First-principles data

| formula | space group | method | remark | result |
|---|---|---|---|---|
| WN2 | P63/mmc | r²SCAN | - | unit cell volume (6 atoms) 71.88 Å³ |
| CaIn2Sn | P4/mmm | r²SCAN | - | unit cell volume (Z = 1) 104.6 Å³ |
| Sr2HfPbO6 | I4/m | MACE-MPA-0 (machine-learned potential) | - | unit cell volume 290.5 Å³; number of atoms in the cell 20 |
| fluorite-type PtGa2 | - | LDA | - | unit cell volume 202.0 Å³; number of formula units Z 4 |
| β-GaS | - | HSE06 | - | unit cell volume 193.9 Å³; number of formula units Z 4; volume per atom 24.24 Å³ |
| CdBe2S2Se | Imm2 | PET-OMAD-S (machine-learned potential) | - | unit cell volume (12 atoms) 214.9 Å³ |
| Sr2P2O7 | C2/m | AM05 | - | unit cell volume 323.2 Å³; number of atoms in the cell 22 |
| Cs2SnP2Se6 | P21/c | rev-vdW-DF2 | - | unit cell volume 1441 Å³; number of formula units Z 4; volume per atom 32.75 Å³ |
| MgAuGaSe3 | Cm | PET-MAD-S 1.6 (machine-learned potential) | - | unit cell volume 302.4 Å³; number of atoms in the cell 12 |
| BaZn | P4/mmm | PBEsol | - | unit cell volume (2 atoms) 63.68 Å³; volume per atom 31.84 Å³ |
| Zr3SiO8 | I-42m | r²SCAN+rVV10 | - | unit cell volume (24 atoms) 256.1 Å³ |
| In3PAsSb | P3m1 | PET-OMat-S (machine-learned potential) | - | unit cell volume (Z = 1) 184.7 Å³ |
| ordered Cd0.5Hg0.5Te | P-4m2 | PBE | - | unit cell volume 146.4 Å³; number of atoms in the cell 4 |
| SrScAgTe3 | P21/m | MACE-MPA-0+D3(BJ) (machine-learned potential) | doubtful: it relaxed to a cell whose proportions differ from the given one's by over 8% | unit cell volume (Z = 2) 337.3 Å³ |
| YGeSi | Cmcm | MACE-MPA-0 (machine-learned potential) | - | unit cell volume 250.2 Å³; number of atoms in the cell 12; volume per atom 20.85 Å³ |
| RbCdF2Br | P4mm | PET-MAD-S 1.6 (machine-learned potential) | - | unit cell volume (5 atoms) 121.8 Å³ |